Calculated properties

compound, symmetry, case, theory, result
MgS(100) (Fm-3m) on top of CuAlTe2(110) (I-42d), -, -, r2SCAN+rVV10 with HSE06 band edges, valence offset (film less substrate) -2.24 eV; conduction offset (film less substrate) -0.518 eV
RbKH2, "R3m, no. 160", -, SevenNet-0 (machine-learned potential), lowest optical phonon at the zone centre (negative if imaginary) 57.17 cm⁻¹
TlAlS2, "C2/c, no. 15", -, r2SCAN+rVV10, bulk modulus 40 GPa
ZnHfF6, Fm-3m, holes, r2SCAN + SOC, Seebeck coefficient at 300 K (doping 1e+18 per cm³) 752 μV/K; Seebeck coefficient at 300 K (doping 1e+19 per cm³) 553 μV/K; Seebeck coefficient at 300 K (doping 1e+20 per cm³) 357 μV/K; Seebeck coefficient at 300 K (doping 1e+21 per cm³) 170 μV/K
RuSbAs, Pmn21, "(010) surface, ending in As over Ru, from the bulk band edges", r2SCAN, surface ionization energy 5.31 eV
FrBiF6, "R-3, no. 148", -, PBEsol, shear modulus (Hill average) 5.28 GPa; Young's modulus (Hill average) 13.25 GPa; elastic constant C11 19.27 GPa; elastic constant C12 4.41 GPa; elastic constant C13 2.87 GPa
EuPt4B, "P6/mmm, no. 191", -, r2SCAN, interband ε2 (0.5 eV) 63; interband ε2 (0.75 eV) 42; interband ε2 (1 eV) 38; interband ε2 (1.25 eV) 37; interband ε2 (1.5 eV) 29; interband ε2 (2 eV) 21
CuInI4, I-4, -, r2SCAN+rVV10, volume 37.3 Å³ per atom
Rb2NpPuS4, "P2/m, no. 10", -, r2SCAN+rVV10, "electrons per atom (filled shells, Pu 5f) 5.3; band centre from the valence band top (filled shells, Pu 5f) -1.06 eV; electrons per atom (filled shells, S 3p) 4.8; band centre from the valence band top (filled shells, S 3p) -3.27 eV"
ScMgZr2, "P4mm, no. 99", -, r2SCAN, states at the Fermi level per eV per atom of its element (Sc 3d) 1.15; states at the Fermi level per eV per atom of its element (Zr 4d) 1.21
HfSe2(0001) (P-3m1) on top of BaTe2(112) (I4/mcm), -, -, r2SCAN+rVV10 with HSE06 band edges, valence offset (film less substrate) -0.95 eV; conduction offset (film less substrate) -1.03 eV
Sr4OI6, "P63mc, no. 186", -, HSE06, calculated band gap 4.78 eV
Se(10-10) (P3121) on top of AlGaAs2(100) (P-4m2) [zincblende (110)], -, -, r2SCAN+rVV10 with HSE06 band edges, valence offset (film less substrate) 0.16 eV; conduction offset (film less substrate) -0.02 eV
Mg3Ag5, "P-4m2, no. 115", -, r2SCAN, bulk modulus 78 GPa
InAl7N8, Cm, at 300 K, r2SCAN, cubic forces at classical thermal displacements percent of harmonic 12; four phonon percent of heat carrying phonons scattering 2
MnCuCoAl, "F-43m, no. 216", -, PBEsol+DMFT, largest lasting moment of a d shell in the paramagnet 3.341 μB; largest instantaneous moment of a d shell 3.530 μB